Calculated properties

r2SCAN, for one domain at 0 K predicts that ZnSiO3 (R3c) has a size of the longitudinal piezoelectric coefficient d along c of 12.8 pC/N.